Computed values

## ZrN (P6_3/mmc, No. 194)
r2SCAN results
unit cell volume: 98.31 Å³
number of atoms in the cell: 8